First-principles data

compound & space group & case & method & p-type zT_max at 900 K with κ$_{lat}$ extrapolated from 300 K \\
\hline
Ag2MgGeTe4 & I-4 & temperature: 300 & derived from AMSET without the carriers' screening of phonons (r2SCAN's bands fitted to HSE06's, with spin-orbit coupling), and from the phonons' Boltzmann equation (r2SCAN) & 2.42 \\